Computed values

HSE gives a complex of titanium substituting for hafnium and lithium in an interstitial position in m-HfO₂ a charge-state transition level (2+/+) referenced to the VBM of 0.25 eV, a charge-state transition level (2+/+) under the CBM of 5.44 eV, a charge-state transition level (+/0) referenced to the VBM of 3.36 eV, a donor ionization energy (+/0) of 2.33 eV, an acceptor ionization energy (0/−) of 4.89 eV and a charge-state transition level (0/−) under the CBM of 0.80 eV.